DFT results

Formula	Symmetry	System	Method	Result
trigonal Te	P3121, No. 152	hole carriers	HSE06 + spin-orbit coupling	thermopower at 900 K for a doping level of 1e+18 cm⁻³ 118 uV/K; thermopower at 900 K for a doping level of 1e+19 cm⁻³ 358 uV/K; thermopower at 900 K for a doping level of 1e+20 cm⁻³ 250 uV/K; thermopower at 900 K for a doping level of 1e+21 cm⁻³ 108 uV/K
monoclinic MoW2Ru3Ni6	C2/m, No. 12	-	PBEsol	bulk modulus B 288 GPa
trigonal Fe5Ge	P-3m1, No. 164	-	r2SCAN	theoretical energy gap 0.0 eV
tetragonal AgBi2CuO2Se2	P-4m2, No. 115	hole carriers	HSE06 + spin-orbit coupling	thermopower at 600 K for a doping level of 1e+18 cm⁻³ 705 uV/K; thermopower at 600 K for a doping level of 1e+19 cm⁻³ 509 uV/K; thermopower at 600 K for a doping level of 1e+20 cm⁻³ 316 uV/K; thermopower at 600 K for a doping level of 1e+21 cm⁻³ 146 uV/K